Computed values

Within r²SCAN, Ca3Pd2Ga4 in C2/m, #12 is found to have a field gradient Vzz (Pd) of -4.78 ×10²¹ V/m², a field gradient's asymmetry (Pd) of 0.28, a quadrupole coupling size (Pd) of 76.2 MHz and a highest NQR line (Pd) of 22.5 MHz.
AgMnCr4S8 in F-43m, #216 (at T = 300 K) was studied in r²SCAN, where its frequency below which heat is carried (50%) equals 40 cm-1 and its frequency below which heat is carried (90%) equals 144 cm-1.
Within r2SCAN with HSE06 band edges, ruthenium on the zirconium site in ferroelectric orthorhombic ZrO2 is found to have a unpaired electrons (charge +3) of 1, a unpaired electrons (charge +2) of 2, a unpaired electrons (charge +1) of 3, a unpaired electrons (charge 0) of 2 and a unpaired electrons (charge -1) of 1.
Within r²SCAN, Ba3Ag4Al2 in C2/m, #12 is found to have a field gradient Vzz (Al) of 1.45 ×10²¹ V/m², a field gradient's asymmetry (Al) of 0.05, a quadrupole coupling size (Al) of 5.14 MHz and a highest NQR line (Al) of 1.54 MHz.
CaMn2O5 in Pmmn, #59 was studied in SevenNet-0 (machine-learned potential), where its volume equals 11 Å³ per atom.
Within r2SCAN with HSE06 band edges, chlorine on the sulfur site in Na2Cu4S3 in C2/m, #12 (4i site at (0.34, 0, 0.89)) (remark: further charges may be stable) is found to have a transition level above valence band (+1/-1) of 0.50 eV and a transition level below conduction band (+1/-1) of 0.28 eV.
ZnAlPS in R3m, #160 (at T = 300 K) was studied in r²SCAN, where its lattice thermal conductivity (a) equals 23 W/(m K), its lattice thermal conductivity (b) equals 23 W/(m K) and its lattice thermal conductivity (c) equals 19 W/(m K).
KYSSe in R3m, #160 was studied in LMBJ, where its mean electron effective mass equals 0.72 electron masses.
The 193Ir Mössbauer parameters of VWCoIr in Pmmm, #47 was studied in r²SCAN, where its isomer shift against Ir metal (Ir) equals 1.66 mm/s.
The (100) surface plane of Mg4CdS5 in I-4m2, #119 (Mg4CdS5-terminated, with Mg4CdS5 beneath, from the bulk band edges) was studied in r²SCAN, where its surface ionization energy equals 6.6 eV.
The (10-1) surface plane of Ba2BiO4 in P1, #1 (terminated by a half-occupied layer of BiO2, with Ba beneath) was studied in r²SCAN, where its mean surface energy equals 0.50 J/m² and its mean tensile surface stress averaged over directions equals 0.9 N/m.
Y2Zr2O7 in Fd-3m, #227 was studied in r²SCAN, where its mean electron effective mass equals 0.82 electron masses.
Li2CdSiSe4 in I-4, #82 (-1.6% axial strain in the [100] direction) was studied in r2SCAN50, where its theoretical band gap equals 5.9 eV.
Within r2SCAN+U, Cr2P5O16 in P2/c, #13 is found to have a net magnetic moment of 0.2 μB per atom.
Within r2SCAN+U shifted to the HSE06 gap, CsUCl6 in R-3m, #166 is found to have a refractive index at long wavelengths of 1.72, an electronic permittivity of 2.97, a refractive index at 589 nm of 1.77, a birefringence at long wavelengths of 0.002, a birefringence at 589 nm of 0.003 and a Abbe number of 21.
CsLuCl2Br2 in R3m (at 1 GPa) was studied in r²SCAN (remark: doubtful), where its mean electron effective mass equals 1.66 electron masses.